Calculated properties

HfFe3Ag2As4 [P21/c] by r²SCAN+rVV10 => conventional cell volume (80 atoms) 1252 Å³, volume per atom 15.65 Å³